{"compound": "film of Nb3Ge(110) on Na2S(110), lattice match 2", "method": "r²SCAN+rVV10", "remark": "this method failed a lab check: work of separation", "work of separation [J/m²]": 1.35}
{"compound": "Cr2Ti3Sn(PO4)6", "space_group": "No. 1", "method": "r²SCAN+U", "volume [Å³/atom]": 12.6}
{"compound": "Sr2Pb2GdCu3O8", "space_group": "No. 123", "method": "DFT-r2SCAN", "lead of parallel spins over the best other order [meV per magnetic atom]": -46}
{"compound": "Ba2BiIrO6", "space_group": "No. 2", "method": "DFT-r2SCAN", "Neel temperature [K]": 46, "mean field temperature [K]": 66, "Curie Weiss temperature [K]": 44, "magnon bandwidth [meV]": 29, "fastest magnon speed [km/s]": 5.8, "slowest magnon speed [km/s]": 1.9}